With HSE06, we obtain for Heusler YAu₂In (space group Fm-3m) a unit cell volume of 336.3 Å³ and a number of formula units Z of 4.
With r2SCAN+D3(BJ), we obtain for Hf₃ZrS₃Se₅ (space group Cm) a unit cell volume of 579.6 Å³ and a number of formula units Z of 2.
With r2SCAN, we obtain for Ta₆VAl (space group Pm-3) a unit cell volume of 138.2 Å³ and a number of atoms in the cell of 8.
With vdW-DF-cx, we obtain for trirutile cobalt(II) antimonate a unit cell volume (Z = 2) of 205.4 Å³.
With r2SCAN, we obtain for Zn2TaN3 (space group Cmc21) a unit cell volume (Z = 4) of 301.9 Å³.
Calculations on ScTiN2 (space group P4/mmm) with PBE yield a unit cell volume (4 atoms) of 41.88 Å³ and a volume per atom of 10.47 Å³.
With r2SCAN, we obtain for wurtzite mercury(II) telluride a unit cell volume (4 atoms) of 142.2 Å³.
Calculations on SrCaNi2Ag2Si4 (space group C222) with HSE06 yield a unit cell volume (20 atoms) of 353.7 Å³.
With rVV10, we obtain for BiN₂F₅ (space group Immm) a unit cell volume (16 atoms) of 282.5 Å³.
Calculations on V₆CuAl₅ (space group Immm) with r2SCAN yield a unit cell volume of 343.0 Å³, a number of atoms in the cell of 24 and a volume per atom of 14.29 Å³.
Calculations on AgAl2 (space group I4/mmm) with PBEsol yield a unit cell volume of 97.92 Å³, a number of atoms in the cell of 6 and a volume per atom of 16.32 Å³.
With PBEsol, we obtain for Ag₃SbO₄ (space group P4₁22) a unit cell volume of 440.7 Å³ and a number of atoms in the cell of 32.
Calculations on L12 MnNi₃ (space group Pm-3m) with PBEsol yield a unit cell volume (4 atoms) of 43.05 Å³.
Calculations on α-Ti (space group P63/mmc) with PET-OMAD-S (machine-learned potential) yield a unit cell volume of 33.42 Å³ and a number of atoms in the cell of 2.
Calculations on GeBiGa₃Te₇ (space group P3m1) with rVV10 yield a unit cell volume (Z = 1) of 360.8 Å³.
Calculations on RuReCl₆ (space group Pnnm) with r2SCAN+rVV10 yield a unit cell volume (16 atoms) of 371.8 Å³.
With r2SCAN, we obtain for KFeNiAs₂ (space group Pmma) a unit cell volume of 418.0 Å³ and a number of formula units Z of 4.
Calculations on Hf₅Ir₃B (space group P6₃/mcm) with r2SCAN yield a unit cell volume (Z = 2) of 310.7 Å³.
With SevenNet-l3i5 (machine-learned potential), we obtain for Co4GeSi (space group Pmc21) a unit cell volume (12 atoms) of 133.5 Å³.
With r2SCAN, we obtain for KPa₂ScP₄ (space group R-3m) a unit cell volume (hexagonal axes, Z = 3) of 594.7 Å³ and a volume per atom of 24.78 Å³.
Calculations on Ba₂P (space group I4₁/amd) with r2SCAN yield a unit cell volume (Z = 4) of 587.1 Å³.
With optB88-vdW, we obtain for Au₃SnBi₂ (space group Fmmm) a unit cell volume (24 atoms) of 622.4 Å³.
Calculations on NaAsS₂ (space group P2₁/c) with HSE06 yield a unit cell volume (16 atoms) of 387.0 Å³.
With r2SCAN, we obtain for Sc3Ni2AuSnSb2 (space group P3m1) a unit cell volume of 180.1 Å³, a number of formula units Z of 1 and a volume per atom of 20.01 Å³.
With GAM, we obtain for TiNi₅Cu₂ (space group I4/mmm) a unit cell volume (16 atoms) of 188.4 Å³.
With PET-OMat-S (machine-learned potential), we obtain for Fe5Pt2PdNi2 (space group P4/mmm) a unit cell volume of 127.0 Å³, a number of formula units Z of 1 and a volume per atom of 12.70 Å³.
Calculations on CuMgFeF6 (space group P42nm) with r2SCAN+U yield a unit cell volume of 205.2 Å³ and a number of atoms in the cell of 18.
With LDA, we obtain for defect chalcopyrite CdAl₂Te₄ a unit cell volume (14 atoms) of 427.0 Å³.
Calculations on HfRu₂P₂ (space group I4/mmm) with PBE yield a unit cell volume (10 atoms) of 147.1 Å³ and a volume per atom of 14.71 Å³.
Calculations on Ta₄Nb₃W (space group P4/mmm) with PBEsol yield a unit cell volume (8 atoms) of 138.3 Å³.
Calculations on MgCoZn₁₂ (space group C2/m) with SevenNet-l3i5 (machine-learned potential) yield a unit cell volume (28 atoms) of 423.9 Å³ and a volume per atom of 15.14 Å³.
With HSE06, we obtain for rock-salt ZrC (space group Fm-3m) a unit cell volume of 103.2 Å³ and a number of formula units Z of 4.